r2SCAN gives Bi2ZrO5 (space group Pnma) an electron effective mass m_n* (density of states) of 0.56 m_e, a conduction band effective density of states N_c at 300 K of 1.1e+19 cm^-3, an energy difference between the first and second conduction bands of 0.42 eV, a valence-band hole effective mass of 0.68 m_e, a density-of-states mass m_d* for holes of 0.75 m_e and a VB effective density of states at 300 K of 1.6e+19 cm^-3.

r2SCAN+rVV10 predicts that Cs2MoS4 (space group Pnma) has an electron effective mass m_n* (density of states) of 1.5 m_e, a conduction band effective density of states N_c at 300 K of 4.5e+19 cm^-3, an energy difference between the first and second conduction bands of 0.05 eV, a valence-band hole effective mass of 2.6 m_e, a density-of-states mass m_d* for holes of 3.9 m_e and a VB effective density of states at 300 K of 2e+20 cm^-3.

r2SCAN+rVV10 predicts that HgIn2Te2Se2 (space group P1) has an electron effective mass m_n* (density of states) of 0.11 m_e, a conduction band effective density of states N_c at 300 K of 9.3e+17 cm^-3, an energy difference between the first and second conduction bands of 1.25 eV, a valence-band hole effective mass of 0.47 m_e, a density-of-states mass m_d* for holes of 0.85 m_e and a VB effective density of states at 300 K of 2e+19 cm^-3.

r2SCAN+U gives cobalt metaborate (space group C2/c) an electron effective mass m_n* (density of states) of 17 m_e, a conduction band effective density of states N_c at 300 K of 1.7e+21 cm^-3, a splitting between the lowest CB and the next like-spin CB of 0.17 eV, a valence-band hole effective mass of 8.4 m_e, a density-of-states mass m_d* for holes of 7.4 m_e and a VB effective density of states at 300 K of 5.1e+20 cm^-3.